Within HSE06, orthorhombic Y2Fe2Ga (space group Immm, #71) (on the lattice of Y2Ru2Ga) is found to have a computed band gap of 0.00 eV. tetragonal Mg4AgCu (space group I422, #97) was studied in v2-sregTM, where its computed band gap equals 0.00 eV. Within HSE06, NaPdSnO4 (space group Imma) is found to have a computed band gap of 2.05 eV. Within r2SCAN, K2PmYO4 (space group P2/m) (remark: 4f levels left out) is found to have a computed band gap of 4.27 eV.